DFT results

Crystal	Functional	Volume of the conventional unit cell [Å³]	Number of formula units Z
loellingite iron diarsenide	LAK	93.91	2